Calculated properties

r2SCAN+rVV10 with HSE06 band edges run on SbPO4 (P21/m), N on the O site (NO), site 2e at 0.83 0.25 0.33, in the growth that favours it most finished: formation energy at the VBM for charge state +1 = 2.51 eV, formation energy at the VBM for charge state 0 = 2.52 eV, formation energy at the VBM for charge state -1 = 4.00 eV
r2SCAN meta-GGA run on ZnRh4Nb5 (P4/mmm) finished: real part of the dielectric constant at a wavelength of 633 nm = 1.7, imaginary dielectric function ε2(633 nm) = 32
r2SCAN + spin-orbit coupling run on Sr2Bi2O2S3 (C2/m) finished: S_undoped(900 K) with DOS scattering = 409 μV K⁻¹
r2SCAN meta-GGA run on Pd8Ta (I4/mmm) finished: modulus of elasticity in shear = 67.4 GPa, Young's modulus E = 182 GPa, lateral contraction ratio ν = 0.35, crystal density = 12.7 g/cm3, K = 199 GPa, universal anisotropic index = 1.2
M06-HF run on ZnPb3Se2Te2 (Cmmm) (remark: doubtful: the step to a band edge, which was taken from another method's bands, may not hold here) finished: calculated band gap = 4.9 eV
r2SCAN+rVV10 run on ReRb2I2Br4 (I4/m) finished: E_above_hull = 9 meV atom⁻¹, E_coh = 3.14 eV per atom, crystal density = 4.98 g/cm3, formation energy E_f calculated with spin–orbit coupling (SOC) = -1.068 eV per atom
r2SCAN meta-GGA run on Al4RuSc5(100) surface (P4/mmm), terminated by RuAl4 over 5 Sc finished: WF = 4.0 eV
r2SCAN meta-GGA run on Al3AgSr (I4mm) (remark: metallic, and in good metals electrons carry most of the heat) finished: B/G = 1.69, longitudinal elastic wave velocity (vl) = 5.21 km/s, sound velocity vT (shear mode) = 3.00 km/s, Debye sound velocity vD = 3.33 km/s, Debye characteristic temperature = 355 K, lower limit of lattice thermal conductivity = 0.80 W/m-K